Computed values

At the TPSS level, BrINa2 (P4/mmm) shows a unit-cell volume (4 atoms) of 125.4 Å³ and a volume per atom of 31.35 Å³.

At the DFT-PBEsol level, B2 nickel monoaluminide shows a volume of the conventional unit cell of 23.46 Å³, a number of formula units Z of 1 and a volume per atom of 11.73 Å³.

According to r2SCAN0, cubic silver phosphate has a unit cell volume (16 atoms) of 216.8 Å³.

At the PBEsol+D3(BJ) level, calcium gallium phosphide (CaGaP) (P4/nmm) shows a cell volume V (Z = 2) of 129.7 Å³ and a volume per atom of 21.61 Å³.

According to DFT (LDA), copper thallium aluminum sulfide (Cu2TlAlS4) (I-42m) has a volume of the conventional unit cell of 312.4 Å³, a number of atoms in the cell of 16 and a volume per atom of 19.52 Å³.

At the PET-OMat-S (machine-learned potential) level, GePPt5 (P4/mmm) shows a unit cell volume (7 atoms) of 109.6 Å³.

At the DFT-r2SCAN level, orthorhombic thallium iodide shows a unit-cell volume of 321.8 Å³ and a number of formula units Z of 4.

According to PET-OMAD-S (machine-learned potential), β-silicon nitride has a volume of the conventional unit cell (14 atoms) of 146.9 Å³.

According to DFT-PBEsol, CO4Si (P1) has a volume of the unit cell (Z = 2) of 142.7 Å³.

At the rigid-ion Morse (force field) level, lithium scandium tin oxide (LiScSn2O6) (R3) shows a unit cell volume (hexagonal axes, 30 atoms) of 345.6 Å³.

According to DFT-PBE, thulium nickel germanide (TmNi10Ge2) (P4/nmm) has a conventional cell volume of 320.6 Å³ and a number of atoms in the cell of 26.

At the PET-OMAD-S (machine-learned potential) level, sodium aluminum gallium selenide (Na2AlGaSe4) (I-4) shows a unit-cell volume of 414.9 Å³ and a number of formula units Z of 2.

According to DFT-r2SCAN, Mg2LaYSc2Pt4 (C222) has a volume of the conventional unit cell of 426.7 Å³ and a number of atoms in the cell of 20.

At the DFT-PBEsol level, LaAuPd2 intermetallic (R3m) shows a cell volume V (hexagonal axes, 12 atoms) of 250.4 Å³ and a volume per atom of 20.87 Å³.

At the DFT-r2SCAN level, Ti11Ir4Ga9 (Cmmm) shows a cell volume of 758.4 Å³ and a number of atoms in the cell of 48.

According to OFR2, Mg4STe3 (Amm2) has a cell volume of 496.7 Å³ and a number of formula units Z of 2.